DFT results

| Crystal | Space group | Case | Method | Result |
|---|---|---|---|---|
| Ac(BH4)3 | Fm-3c, #226 | - | r²SCAN shifted to the HSE06 gap | onset of direct absorption at 10 per μm 6.89 eV; direct absorption at 589 nm 0.00 per μm; efficiency of an ideal solar cell 0.5 μm thick by direct absorption 0.0 % |
| BaDy2O4 | Pnma, #62 | at 300 K | r2SCAN meta-GGA | median speed (heat carriers along the worst direction) 2.0 km/s; median lifetime (heat carriers along the worst direction) 24 ps |
| MgPt5As | P4/mmm, #123 | - | r2SCAN meta-GGA | states at Fermi level with spin-orbit coupling 0.41 per eV per atom |
| V2Pt3 | I4/mmm, #139 | Ni atom occupying a Pt lattice site (next to 8 Pt and 4 V), 1 in 15 | DFT (PBEsol) | substitution energy 0.56 eV |
| Ti6PdPt | Pm-3 | +2.25% biaxial strain in the (110) plane, other dimensions held | HSE06 hybrid DFT | lowest optical phonon at the zone centre (negative if imaginary) 116.0 cm⁻¹ |
| (100)-oriented La2Rh6B surface | Fm-3m, #225 | top layer a half-occupied layer of La2Rh2, then Rh4B | r2SCAN meta-GGA | work function 2.82 eV |
| Dy4Rh7Ge6 | Im-3m, #229 | - | r2SCAN meta-GGA | absorption of a small sphere in water (400 to 700 nm) 13 μm²/μm³; absorption of a small sphere in water (700 to 1350 nm) 4.1 μm²/μm³ |
| NbAsTe | Immm, #71 | - | r²SCAN+rVV10 | density 7.75 g/cm³; energy above competing phases 67 meV/atom; cohesive energy 4.65 eV/atom; states at Fermi level 0.47 per eV per atom |